{"compound": "Se4O9", "space_group": "R-3", "method": "rVV10", "conventional cell volume (hexagonal axes) [Å³]": 1015, "number of atoms in the cell": 78}
{"compound": "indium telluride In2Te", "space_group": "P-3m1", "method": "r2SCAN", "conventional cell volume (3 atoms) [Å³]": 93.92}
{"compound": "lithium metaplumbate", "space_group": "C2/c", "method": "HSE06+D3", "conventional cell volume [Å³]": 242.4, "number of formula units Z": 4}
{"compound": "K5H4F", "space_group": "C2/m", "method": "HISS", "conventional cell volume (20 atoms) [Å³]": 431.7, "volume per atom [Å³]": 21.59}